Computed values

Crystal  Space group  Method  Cell volume V (4 atoms) [Å³]
AlBNAs  P6̄m2  rev-vdW-DF2  63.67